DFT results

We ran DFT (r2SCAN) on Ba2Ag3Zn4Al in P-4m2 and found that its imaginary part of the interband dielectric function at 0.5 eV is 96, its imaginary part of the interband dielectric function at 0.75 eV is 56, its imaginary part of the interband dielectric function at 1 eV is 41, its imaginary part of the interband dielectric function at 1.25 eV is 33, its imaginary part of the interband dielectric function at 1.5 eV is 26 and its imaginary part of the interband dielectric function at 2 eV is 12.

When Zr2FeNi3 in R-3m is calculated with DFT (r2SCAN), the imaginary part of the interband dielectric function at 3 eV is 18 and the imaginary part of the interband dielectric function at 5 eV is 8.1.

When NbOF3 in P-1 is calculated with r²SCAN+rVV10, the mean Bader charge on niobium atoms is 3.03 e, the mean Bader charge on oxygen atoms is -1.09 e and the mean Bader charge on fluorine atoms is -0.65 e.

When Y6Mg5Au in Cmmm is calculated with DFT (r2SCAN), the lightness (L*) is 78, the CIELAB a* (+ red, − green) is 2, the b* (CIELAB color) is 1 and the C* (CIELAB color) is 2.

When Y2MgRu in Pnma is calculated with DFT (r2SCAN), the V/N is 25.5 Å3/atom.

When VW4Ge2Si(2 1 1) surface in I4/mcm is calculated with DFT (r2SCAN), the surface energy γ is 2.21 J/m2.

We ran r²SCAN+rVV10 with HSE06 band edges on an In vacancy (VIn) in AgInP2Se6 in P-31c (under the most favorable growth conditions for the defect) and found that its defect formation energy at the valence band maximum (q = -2) is 2.35 eV and its defect formation energy at the valence band maximum (q = -3) is 3.69 eV.

When C6H4CrErNO6 in P2_12_12_1 is calculated with r²SCAN+rVV10, the shear modulus μ is 21.5 GPa, the elastic modulus is 56.5 GPa, the negative ratio of transverse to axial strain is 0.31, the density is 3.16 g/cm3, the B is 48.5 GPa and the AU is 1.4.

We ran DFT (r2SCAN) on YRh6Ge4 in P-6m2 and found that its compression modulus is 197 GPa.

We ran DFT (r2SCAN) on TiPdSi in Pnma and found that its net magnetic moment μ is 0.00 μ_B/atom.

We ran a hydrogen-like model (on r²SCAN+rVV10's band mass) on Cl on Sb's site in In4Sb3As in P-43m (remark: a hydrogen-like estimate) and found that its donor level below the CBM (HSE06) is 0.00 eV and its HSE06 trap depth of the deepest defect level, relative to the nearest band edge is 0.01 eV.

When Al2SiTe in I-42d is calculated with r²SCAN+rVV10 and r²SCAN, the maximum thickness-shear electromechanical coupling coefficient k² is 0.6 %, the max. e31,f (clamped film) is 0.17 C/m2 and the largest energy harvesting figure of merit e31,f²/ε is 0.3 GPa.

We ran r²SCAN + SOC on p-type transport in YBiS3 in P2_1/m and found that its peak thermoelectric power factor per relaxation time at 300 K is 4.4 ×10¹⁰ W/(m K² s), its peak thermoelectric power factor per relaxation time at 600 K is 10 ×10¹⁰ W/(m K² s) and its peak thermoelectric power factor per relaxation time at 900 K is 17 ×10¹⁰ W/(m K² s).

When p-type transport in CsAs3O8 in C2/c is calculated with HSE06 + SOC, the absolute Seebeck coefficient S(T = 900 K) at doping level N = 1e+18 cm⁻³ is 741 μV/K, the absolute Seebeck coefficient S(T = 900 K) at doping level N = 1e+19 cm⁻³ is 542 μV/K, the absolute Seebeck coefficient S(T = 900 K) at doping level N = 1e+20 cm⁻³ is 344 μV/K and the absolute Seebeck coefficient S(T = 900 K) at doping level N = 1e+21 cm⁻³ is 147 μV/K.

When SiS2 in P21/c is calculated with a fit to the RPA's screening (on r²SCAN's bands), the screening parameter μ is 1.22 Å⁻¹.

When Na2CaHfTe4 in P2/m (-0.8% isotropic strain within the (001) plane) is calculated with PET-OMAD-S (machine-learned potential), the energy difference ΔE with respect to the unstrained lattice is 0.737 meV per atom and the average of the two in-plane principal stresses (tension taken as positive) is -0.502 GPa.